First-principles data

r²SCAN+rVV10 shifted to the HSE06 gap gives ordered Mg0.25Hg0.75Se in #121 a long-wavelength index of refraction of 2.89, a clamped-ion dielectric permittivity ε(∞) of 8.35, a n(589 nm) of 2.95, a long-wavelength birefringence of 0.019, a birefringence at a wavelength of 589 nm of 0.007 and an energy at which direct absorption first reaches 1 per micrometre of 0.81 eV.

r²SCAN shifted to the HSE06 gap predicts that trigonal Cr2S3 has a long-wavelength index of refraction of 3.29, a clamped-ion dielectric permittivity ε(∞) of 10.8, a n(589 nm) of 4.00, a long-wavelength birefringence of 0.022, a birefringence at a wavelength of 589 nm of 0.003 and an energy at which direct absorption first reaches 1 per micrometre of 1.38 eV.